Simulation summary

With r2SCAN+U, we obtain for CoP4O12 in P-1 an electron effective mass at 21° from [111] of 2.2 m_e and an electron effective mass at 35° from [1−1−1] of 15 m_e.

With r2SCAN+U, we obtain for MgMnV(PO4)2F2 in P1 an electron effective mass at 12° from [10−1] of 18 m_e.

Calculations on triclinic C15H12AgN3O3S in P-1 with r2SCAN+rVV10 yield an electron effective mass at 13° from [111] of 5.5 m_e, an electron effective mass at 4° from [10−1] of 6.8 m_e and a conduction-band effective mass at 12° to the b direction of 18 m_e.

Calculations on rhombohedral K4Y3UTe8 in R-3m with r2SCAN+rVV10 yield a me* (∥ ab) of 0.43 m_e and an electron effective mass along c of 0.77 m_e.